Calculated properties

hexagonal ZnHf3C2 (P63/mmc); r2SCAN meta-GGA; net moment per formula unit: 0.00 μB
orthorhombic Cr2V3B6 (Cmmm); r2SCAN meta-GGA; total magnetic moment: 0.00 μB/formula unit
cubic NiFeMg6O8 (Fm-3m); DFT (PBE) (remark: not the ground state; doubtful); magnetic moment: 4.41 μB/formula unit
monoclinic V2InMnO8 (C2/m); DFT-LDA (remark: another spin order may be lower); magnetic moment: 3.96 μB/formula unit
tetragonal cobalt trifluoride (CoF3) (I41/a); r2SCAN+U; magnetic moment per formula unit: 0.00 μB
monoclinic Zn24HgSr11O36 (P2/m); HSE06 hybrid DFT; magnetic moment: 0.00 μB per formula unit
monoclinic Cd2Ba2As3 (C2/m); HSEsol; total magnetic moment: 0.00 μB/formula unit
trigonal IrTi4Se8 (P-3m1); r2SCAN meta-GGA; total magnetic moment per formula unit: 0.56 μB
orthorhombic Hf2Pb3S7 (Cmc21); r2SCAN+rVV10; total magnetic moment: 0.00 μB/formula unit
rhombohedral Ga2C2ON4 (R-3); r2SCAN+rVV10; net moment per formula unit: 0.00 μB
cubic tetrairon nitride (Fe4N) (Pm-3m); PW91; net magnetisation per formula unit: 7.12 μB
Cu5InSi2Se8 (P1); r2SCANh; net magnetic moment: 0.00 μB/formula unit
antifluorite rubidium telluride (Fm-3m); r2SCAN+rVV10; net magnetisation per formula unit: 0.00 μB
orthorhombic Ti2WHfO8 (Cmm2); DFT (PBEsol) (remark: another spin order may be lower); total spin moment: 1.62 μB/formula unit
tetragonal La4SrON4 (I4/mmm); r2SCAN meta-GGA; magnetic moment per formula unit: 0.00 μB
orthorhombic Ni2PtMn (Cmmm); DFT (PBEsol) (remark: not the ground state); net magnetisation per formula unit: 5.05 μB
Co5Ge (P-3m1); r2SCAN meta-GGA; total spin moment: 8.82 μB per formula unit
Pd2Ni3 (I4/mmm); DFT (PBEsol) (remark: another spin order may be lower); magnetic moment: 2.69 μB per formula unit
Co2ZnGe (Fm-3m); r2SCAN meta-GGA; net moment: 0.00 μB/formula unit
monoclinic Ga4Ba3O9 (C2); r2SCAN meta-GGA; magnetic moment per formula unit: 0.00 μB
monoclinic Ga2Zr6C (P21/c); r2SCAN meta-GGA (remark: the magnetic order is undecided); total spin moment per formula unit: 1.12 μB
Ta2FeOsAl2 (P21/m); r2SCAN meta-GGA; total magnetic moment: 2.42 μB/formula unit
monoclinic OsAg3Br9 (Cc); r2SCAN+rVV10; magnetic moment per formula unit: 0.00 μB
cubic Pb3Hg4Pd3 (Im-3m); r2SCAN+rVV10; total spin moment per formula unit: 0.00 μB
TlSe-type GaInSe2; r2SCAN+rVV10; magnetic moment: 0.00 μB per formula unit
Mg5MnV2O8 (I212121); r2SCAN+U; net moment per formula unit: 0.00 μB
wolframite-type manganese molybdate; MS-PBEl (remark: other calculations of this phase find no net moment); magnetic moment per formula unit: 5.00 μB
cubic NiCo3 (Pm-3n); r2SCAN meta-GGA; magnetic moment: 6.14 μB per formula unit
L12 Pt3Mn; DFT (PBE); net magnetic moment: 4.21 μB/formula unit
CrHfTaO6 (P42nm); DFT (PBE); total magnetization: 0.00 μB per formula unit
tetragonal Pd5CrAs (P4/mmm); WC (remark: not the ground state); total magnetic moment per formula unit: 3.38 μB
orthorhombic Al11Hf4Si (Pmmm); r2SCAN+rVV10; magnetic moment per formula unit: 0.00 μB